Simulation summary

monoclinic Ca<sub>2</sub>ZrPbO<sub>6</sub> (No. 12) / r2SCAN / cell volume V (20 atoms) 271.4 Å³
CsRbH4N2 (Pm) / PET-MAD-S 1.6+D3(BJ) (machine-learned potential) / cell volume V (8 atoms) 127.2 Å³
MnP-type palladium monosilicide (No. 62) / optB88-vdW / cell volume (8 atoms) 122.9 Å³
rock-salt NaCl (No. 225) / PBEsol / cell volume (Z = 4) 176.4 Å³
tetragonal Fe<sub>3</sub>Co<sub>4</sub>Ga (No. 123) / r2SCAN / volume of the conventional unit cell 91.44 Å³ / number of formula units Z 1
LaAuAl6 (P4/mmm) / r2SCAN / unit cell volume 160.7 Å³ / number of atoms in the cell 8
rhombohedral LiAgTa<sub>2</sub>O<sub>6</sub> (No. 146) / PBEsol / unit-cell volume (hexagonal axes) 342.4 Å³ / number of formula units Z 3
hexagonal CaBi (No. 194) / rev-vdW-DF2 / cell volume V (Z = 4) 268.7 Å³
RbAg2AsS4 (I222) / r2SCAN+rVV10 / conventional cell volume 384.5 Å³ / number of atoms in the cell 16
hexagonal WTi<sub>2</sub>HfS<sub>8</sub> (No. 187) / PBE+D3(BJ) / unit cell volume 226.2 Å³ / number of atoms in the cell 12
ScSO (Cm) / PBEsol / cell volume V (12 atoms) 180.6 Å³
orthorhombic Zr<sub>3</sub>Ir<sub>2</sub>Cu (No. 65) / SevenNet-0 (machine-learned potential) (remark: doubtful: it relaxed to a cell whose proportions differ from the given one's by over 8%) / unit cell volume (12 atoms) 216.3 Å³
NaCdAs (F-43m) / r2SCAN / conventional cell volume (Z = 4) 281.0 Å³
MgGa2Se4 (I-42m) / HSE06+D3 / unit-cell volume 336.6 Å³ / number of atoms in the cell 14
tetragonal Ba<sub>2</sub>InO<sub>4</sub> (No. 139) / r2SCAN / volume of the conventional unit cell (14 atoms) 237.3 Å³
cubic vanadium monoxide / LDA / conventional cell volume (8 atoms) 68.32 Å³ / volume per atom 8.541 Å³